First-principles data

[PET-OMAD-S (machine-learned potential)] Cd2HgZnTe4 (P-4m2): volume of the unit cell = 261.7 Å³, number of formula units Z = 1, volume per atom = 32.71 Å³
[r2SCAN meta-GGA] actinium oxide (Ac2O3) (P-3m1): volume of the unit cell (Z = 1) = 91.75 Å³
[r2SCAN meta-GGA] Ba2BeN2 (C2/m): volume of the unit cell = 395.8 Å³, number of atoms in the cell = 20
[GGA-PBEsol] cadmium hexafluorozirconate (CdZrF6) (Fm-3m): volume of the unit cell (32 atoms) = 602.9 Å³, volume per atom = 18.84 Å³
[r2SCAN meta-GGA] NbIrAgPt (Pmmm): volume of the unit cell = 63.25 Å³, number of atoms in the cell = 4
[GGA-PBEsol] CdHgZn3Te5 (R3m): volume of the unit cell (hexagonal axes) = 914.8 Å³, number of formula units Z = 3, volume per atom = 30.49 Å³
[SevenNet-0 (machine-learned potential)] Li2BeSiTe4 (Fmm2): volume of the unit cell (Z = 4) = 884.6 Å³
[HSE06 hybrid DFT] CdZn3Se4 (P-4m2): volume of the unit cell = 196.2 Å³, number of formula units Z = 1
[PET-OMAD-S (machine-learned potential)] cuprous aluminum tetrachloride (CuAlCl4) (I-4): volume of the unit cell (12 atoms) = 295.6 Å³
[SevenNet-0 (machine-learned potential)] InAl3NSb3 (R3m): volume of the unit cell (hexagonal axes, Z = 3) = 629.6 Å³
[r2SCAN+rVV10] Sb2SiSe5 (P-1): volume of the unit cell (16 atoms) = 481.3 Å³
[GGA-PBEsol] CsCl-type LaZn (Pm-3m): volume of the unit cell = 50.16 Å³, number of formula units Z = 1, volume per atom = 25.08 Å³
[r2SCAN meta-GGA] CrVN2 (P63/mmc): volume of the unit cell = 69.60 Å³, number of atoms in the cell = 8, volume per atom = 8.700 Å³
[GGA-PBE] BaZrN2 (P4/nmm): volume of the unit cell = 147.5 Å³, number of formula units Z = 2
[r2SCAN meta-GGA] Hf3PtGa5 (P-62m): volume of the unit cell (9 atoms) = 152.9 Å³
[SevenNet-l3i5 (machine-learned potential)] thallium hexafluoroantimonate (TlSbF6) (R-3): volume of the unit cell (hexagonal axes, Z = 3) = 433.5 Å³
[rev-vdW-DF2] HfZr2MoTe8 (C2/m): volume of the unit cell (Z = 2) = 675.9 Å³
[DFT-LDA] zinc tungstate (ZnWO4) (I41/a): volume of the unit cell = 245.9 Å³, number of formula units Z = 4
[GGA-PBEsol] AlGa4Sb5 (Cm): volume of the unit cell = 573.8 Å³, number of atoms in the cell = 20
[MACE-MPA-0 (machine-learned potential)] β-HGaO2: volume of the unit cell (Z = 2) = 65.71 Å³, volume per atom = 8.213 Å³
[RPBE] sodium arsenide (Na3As) (P63/mmc): volume of the unit cell (Z = 2) = 214.1 Å³
[GGA-PBE] YbMgAg (Pnma): volume of the unit cell = 293.6 Å³, number of formula units Z = 4
[GFN1-xTB (tight binding)] Nb15Co (Cmmm): volume of the unit cell = 590.4 Å³, number of atoms in the cell = 32
[SevenNet-0 (machine-learned potential)] V3CdN2 (P63/mmc): volume of the unit cell (Z = 2) = 140.4 Å³
[r2SCAN meta-GGA] Ti8C3ON4 (R-3m): volume of the unit cell (hexagonal axes, Z = 3) = 468.0 Å³, volume per atom = 9.750 Å³
[GGA-PBE] Cu3Au-type Pt3Mn: volume of the unit cell = 60.60 Å³, number of formula units Z = 1
[GGA-PBEsol] B2 ZnY: volume of the unit cell = 43.67 Å³, number of atoms in the cell = 2
[GAM] Nb3Al5 (Cmmm): volume of the unit cell = 257.3 Å³, number of atoms in the cell = 16
[r2SCAN meta-GGA] CaBi2SnO6 (P-6m2): volume of the unit cell (Z = 1) = 156.8 Å³
[r2SCAN meta-GGA] Ta2OsB2 (P4/mnc): volume of the unit cell = 237.0 Å³, number of formula units Z = 4
[GGA-PBE] Pb2SbCl (P3m1): volume of the unit cell = 151.0 Å³, number of formula units Z = 1
[r2SCAN+SOC] Sc3GeTe2 (P-3m1): volume of the unit cell (6 atoms) = 144.8 Å³